| Compound | Functional | Remark | Result |
|---|---|---|---|
| CdSe/MgS0.4375Te0.5625 on GaSb(001) | HSE06 + SOC | - | electron barrier from the first layer into the second 1.50 eV; hole barrier from the first layer into the second 0.00929 eV; calculated first layer's gap 1.39 eV; calculated second layer's gap 2.89 eV |
| InP0.25As0.75/InAs grown on InAs(001) | HSE06 + SOC | - | electron barrier from the first layer into the second -0.113 eV; hole barrier from the first layer into the second -0.058 eV; calculated first layer's gap 0.471 eV; calculated second layer's gap 0.300 eV |
| MgSe0.1875S0.8125/AlSb0.0625As0.9375 grown on AlSb0.0625As0.9375(110) | HSE06 + SOC | this method failed a lab check: barrier for electrons | electron barrier from the first layer into the second -0.108 eV |
| AlSb/In0.3125Al0.3125Ga0.375Sb grown on In0.375Al0.625Sb(001) | HSE06 + SOC | - | electron barrier from the first layer into the second -0.334 eV; hole barrier from the first layer into the second -0.284 eV; calculated first layer's gap 1.280 eV; calculated second layer's gap 0.661 eV |
| Zn0.6875Mg0.3125O/ZnO grown on GaN(0001) | HSE06 + SOC | - | electron barrier from the first layer into the second -0.439 eV; calculated first layer's gap 3.14 eV; calculated second layer's gap 2.46 eV |
| PbHfO3/Pb0.5Sr0.5HfO3 grown on CaZrO3(001) | a dielectric-dependent hybrid + SOC | this method failed a lab check: barrier for electrons | electron barrier from the first layer into the second 0.763 eV |
| Si/Ge0.6875Si0.3125 grown on Ge(001) | HSE06 + SOC | - | electron barrier from the first layer into the second 0.618 eV; hole barrier from the first layer into the second -0.334 eV; calculated first layer's gap 0.469 eV; calculated second layer's gap 0.753 eV |
| β-Ga1.5Al0.5O3/β-In0.25Al0.75GaO3 grown on β-In0.25Al0.75GaO3(010) | a dielectric-dependent hybrid + SOC | - | electron barrier from the first layer into the second 0.047 eV; calculated first layer's gap 5.452 eV; calculated second layer's gap 5.548 eV |